Simulation summary

Task: estimate the r2SCAN result for the Ru-Mn-Pt-Ni compound RuMnPt3Ni (P4mm, No. 99) (at 2 GPa) (remark: doubtful).
Answer: electronic density of states near the Fermi level (within about 0.2 eV) 0.913 states/eV per atom, spin polarization ratio near the Fermi energy -30.34 % and max. atomic spin moment ms 4.010 μ_B

Task: estimate the PBEsol result for Lu3AsS2 (P-3m1).
Answer: atomic volume 19.8 Å³/atom

Task: estimate the r2SCAN+rVV10 shifted to the HSE06 gap result for C14H10FNO2 (P2_1, No. 4).
Answer: long-wavelength refractive index 1.87, clamped-ion dielectric permittivity ε(∞) 3.51, refractive index n (λ = 589 nm) 1.96, Δn(λ → ∞) 0.534, birefringence Δn at 589 nm 0.634 and Abbe number Vd 13

Task: estimate the r2SCAN+rVV10 with HSE06 band edges result for ZrSSe/WSe2 bilayer (remark: this method failed a lab check: barrier for holes).
Answer: VBO (WSe2 relative to ZrSSe) 1.024 eV

Task: estimate the r2SCAN with spin–orbit coupling result for electrons in the conduction band of calcium zirconium sulfide Ca6ZrS8 (Fm-3m, No. 225).
Answer: 300 K Seebeck coefficient when doped to 1e+18 carriers per cubic centimeter -564 μV K⁻¹, 300 K Seebeck coefficient when doped to 1e+19 carriers per cubic centimeter -368 μV K⁻¹, 300 K Seebeck coefficient when doped to 1e+20 carriers per cubic centimeter -186 μV K⁻¹ and 300 K Seebeck coefficient when doped to 1e+21 carriers per cubic centimeter -60 μV K⁻¹

Q: What does DSH give for F6 In1 Sb1 (R-3, No. 148)?
A: The calculated bandgap is 6.36 eV.

Q: What does r2SCAN+rVV10 shifted to the HSE06 gap give for C18H14Cl2OTi (P-1, No. 2)?
A: The long-wavelength refractive index is 1.86, the clamped-ion dielectric permittivity ε(∞) is 3.45, the refractive index n (λ = 589 nm) is 1.93, the Δn(λ → ∞) is 0.138, the birefringence Δn at 589 nm is 0.179 and the Abbe number Vd is 15.

Q: What does r2SCAN give for the Sc-Cu-Ga compound Sc12Cu6Ga (Im-3, No. 204)?
A: The atomic volume is 19.7 Å³/atom.

Q: What does r2SCAN give for barium pyroarsenate (P-1, No. 2)?
A: The stiffness matrix element C44 is 16.2 GPa, the stiffness matrix element C55 is 19.4 GPa, the stiffness matrix element C66 is 13.1 GPa, the stiffness matrix element C14 is 8.9 GPa, the stiffness matrix element C15 is 7.9 GPa and the stiffness matrix element C16 is -0.7 GPa.

Q: What does r2SCAN give for neptunium-237 Mössbauer spectra of cesium manganese neptunium chloride CsMnNpCl6 (Imma, No. 74)?
A: The Np isomer shift relative to NpAl2 is 30 mm/s.

Q: What does PET-OMat-S (machine-learned potential) give for wurtzite-derived Zn3MoN4?
A: The lowest optical-branch frequency at the BZ center (negative for an imaginary mode) is 99.95 cm-1.

Task: estimate the HSE12s result for the (11-20) surface of Pd2NiAu (R-3m) (6.9 Å film) (remark: doubtful: it includes the strain energy of another functional's geometry).
Answer: γ_surf 1.42 J/m^2

Q: What does r2SCAN give for the cesium thallium chloride Cs2TlCl5 (I4mm, No. 107)?
A: The harmonic average of the effective mass of holes over crystal directions is 2.320 mₑ.

Q: What does r2SCAN+rVV10 give for P1 Si3 Te3 Y8 (R-3m, No. 166)?
A: The Y 4d partial density of states at the Fermi level per eV per Y atom is 0.53, the Si 3p partial density of states at the Fermi level per eV per Si atom is 0.12, the P 3p partial density of states at the Fermi level per eV per P atom is 0.030, the Te 5s partial density of states at the Fermi level per eV per Te atom is 0.002 and the Te 5p partial density of states at the Fermi level per eV per Te atom is 0.067.

Task: estimate the r2SCAN+rVV10 with HSE06 band edges result for P-43m Cu3TaTe4(110) on F-43m AlSb(110).
Answer: VBO (Cu3TaTe4 relative to AlSb) -0.20 eV and CBO (Cu3TaTe4 relative to AlSb) -0.13 eV

Task: estimate the r2SCAN+U result for Co3 Cr1 O16 P4 (Pm, No. 6).
Answer: chromium electric field gradient (Vzz) -5.12 ×10²¹ V/m², quadrupole asymmetry parameter for chromium 0.16, absolute value of eQV_zz/h at the chromium nucleus 18.6 MHz and highest NQR transition frequency for Cr 9.32 MHz

Q: What does r2SCAN+U give for Al1 Fe1 O5 P1 (P2_1/c, No. 14) (at 600 K)?
A: The upper cut-off frequency enclosing 50% of the integrated spectral thermal conductivity κ(ω) for 100 nm grains is 69 cm-1 and the upper cut-off frequency enclosing 90% of the integrated spectral thermal conductivity κ(ω) for 100 nm grains is 250 cm-1.

Q: What does r2SCAN+U give for the lanthanum nickel cobalt oxide La8Ni3CoO16 (Pmma, No. 51)?
A: The bulk modulus B0 is 135 GPa.

Task: estimate the r2SCAN result for Mg4Ag (R-3m).
Answer: silver electric field gradient (Vzz) 0.93 ×10²¹ V/m² and quadrupole asymmetry parameter for silver 0.00

Q: What does HSE06, with r2SCAN's spin-orbit correction give for Ga1 Ge1 O3 (Cc, No. 9) (wavelength: 193, thickness: 2000, diameter: 50, bias: 3, gap: HSE06, bands: semilocal)?
A: The calculated photodiode band gap is 2.96 eV.

Q: What does r2SCAN give for the (100) surface plane of yttrium copper oxide Y2Cu2O5 (Pna2_1, No. 33) (terminated by a half layer of O over Cu, Y, a half layer of O and O)?
A: The γ_surf is 1.28 J/m^2.

Q: What does r2SCAN give for O6 Sb1 Sr3 (R-3, No. 148)?
A: The mean-field transition temperature TMF is 136 K, the Weiss temperature θW is 136 K and the width of the magnon spectrum is 610 meV.

Task: estimate the r2SCAN result for C1 N3 Nb3 Ti1 (P3m1, No. 156) (-2.4% uniaxial strain along [11-20]).
Answer: a 3.038 Å, c lattice constant 10.79 Å, theoretical density 7.431 g cm⁻³, average nearest-neighbor distance ⟨dNN⟩ 2.172 Å, shortest Nb–X distance (X in the first shell) 2.170 Å and longest Nb bond length in the first coordination shell 2.299 Å

Q: What does r2SCAN+rVV10 give for Pnna GeAsSe(001) on Pnma GeSe(100)?
A: The work of separation per unit area is 0.29 J/m^2, the minimum atom–atom distance between film and substrate is 3.29 Å and the interface dipole potential is -0.02 eV.